Simulation summary

Crystal, Case, Theory, Remark, Anderson effective correlation energy U for the 0 charge state [eV], Anderson effective correlation energy U for the -1 charge state [eV], Anderson effective correlation energy U for the -2 charge state [eV]
amorphous Zr–O (33.3 at.% Zr and 66.7 at.% O), "nitrogen interstitial, site-averaged", HSE06, this method failed its lab check; a learned potential made the glass, 0.00, 1.20, -1.22